First-principles data

According to M06-SX, ScLiTe2 (Imm2) (remark: doubtful: it includes the strain energy of another functional's geometry) has a relative energy vs. P-3m1 ordering of 46.34 meV atom⁻¹.